| Compound | Symmetry | Functional | Sommerfeld coefficient [mJ/(mol K²)] |
|---|---|---|---|
| tetragonal NiW2 | I4/mcm | PBEsol+DMFT | 8.589 |